| compound | space group | system | theory | result |
|---|---|---|---|---|
| BaAuZnSn2 | I-4m2 | - | DFT (r2SCAN) | energy above hull (E_hull) 28 meV per atom; cohesive energy of the solid 3.22 eV atom⁻¹; total DOS at the Fermi energy 0.33 per eV per atom; band value of the electronic specific heat coefficient 3.90 mJ/(mol K²); mass density 8.05 g/cm3; DFT+SOC formation energy -0.534 eV atom⁻¹ |
| cubic VRuIrGa | #216 | under 3 GPa pressure | PBEsol+DMFT | Sommerfeld coefficient γ 19.444 mJ/(mol K²) |
| RuBC | Amm2 | - | PBEsol+DMFT | Sommerfeld coefficient γ 5.049 mJ/(mol K²) |
| ZrTiTa2Si2 | I4mm | - | PBEsol+DMFT | Sommerfeld coefficient γ 7.488 mJ/(mol K²) |